Calculated properties

When hexagonal Zr2Co12Si7 (space group P-6) is calculated with r²SCAN, the rigidity modulus is 98.0 GPa, the E-modulus is 254 GPa, the negative ratio of transverse to axial strain is 0.29, the mass per unit volume is 7.20 g/cm3, the bulk modulus B is 206 GPa and the universal anisotropy factor AU is 0.27. We ran r2SCAN+rVV10 on rhombohedral Mg3WO6 (space group R3) and found that its rigidity modulus is 87 GPa and its E-modulus is 221 GPa. We ran r²SCAN on cubic LaMgCuZn (space group F-43m) and found that its rigidity modulus is 23.6 GPa, its E-modulus is 62.7 GPa, its negative ratio of transverse to axial strain is 0.33, its mass per unit volume is 5.75 g/cm3, its bulk modulus B is 60.1 GPa and its universal anisotropy factor AU is 0.06. We ran r²SCAN on tetragonal Sc2PtAl (space group P4/mmm) and found that its rigidity modulus is 51.1 GPa, its E-modulus is 133 GPa, its negative ratio of transverse to axial strain is 0.30, its mass per unit volume is 7.03 g/cm3, its bulk modulus B is 108 GPa and its universal anisotropy factor AU is 1.1. When orthorhombic ordered Cd0.5Zn0.5Se0.5S0.5 (space group Pmn21) is calculated with r²SCAN, the rigidity modulus is 22 GPa and the E-modulus is 60 GPa. When tetragonal ordered Mg0.25Zn0.75Te (space group I-42m) is calculated with r²SCAN, the rigidity modulus is 21 GPa and the E-modulus is 55 GPa. We ran r²SCAN on orthorhombic Sr2PdAuGa4 (space group Amm2) and found that its rigidity modulus is 24.6 GPa, its E-modulus is 64.3 GPa, its negative ratio of transverse to axial strain is 0.31, its mass per unit volume is 7.10 g/cm3, its bulk modulus B is 51.6 GPa and its universal anisotropy factor AU is 1.1. When ZnGa2SnN4 (space group Pc) is calculated with r²SCAN, the rigidity modulus is 90 GPa and the E-modulus is 231 GPa. We ran r2SCAN+rVV10 on rhombohedral NaBiTe2 (space group R-3m) and found that its rigidity modulus is 19 GPa and its E-modulus is 48 GPa. We ran r²SCAN on tetragonal Ca14LaMg (space group P4/mmm) and found that its rigidity modulus is 10.4 GPa, its E-modulus is 26.2 GPa, its negative ratio of transverse to axial strain is 0.26, its mass per unit volume is 1.81 g/cm3, its bulk modulus B is 18.4 GPa and its universal anisotropy factor AU is 3.1. When cubic Hf2TaN4 (space group Fd-3m) is calculated with r²SCAN, the rigidity modulus is 109 GPa, the E-modulus is 285 GPa, the negative ratio of transverse to axial strain is 0.31, the mass per unit volume is 11.1 g/cm3, the bulk modulus B is 249 GPa and the universal anisotropy factor AU is 0.02. When Ca8RhIn2 (space group C2/m) is calculated with r²SCAN, the rigidity modulus is 14.0 GPa, the E-modulus is 36.2 GPa, the negative ratio of transverse to axial strain is 0.29, the mass per unit volume is 3.15 g/cm3, the bulk modulus B is 28.9 GPa and the universal anisotropy factor AU is 0.66.